Calculated properties

In experiments on BeO (P63mc), the static permittivity is 6.8 (ceramic, at 1 MHz). According to DFT (r2SCAN), α-beryllium monoxide has a mean static permittivity of 7.2, a mean polar phonon of 136 meV and a mean phonon of 77 meV.

Experiment gives GaN (P63mc) a static permittivity of 9 (300 K). At the DFT (r2SCAN) level, gallium mononitride shows a mean static permittivity of 9.8, a mean polar phonon of 92 meV and a mean phonon of 53 meV.

According to DFT (r2SCAN), MgCdTeSe (space group R3m) has a mean static permittivity of 8.5, a mean polar phonon of 29 meV and a mean phonon of 18 meV.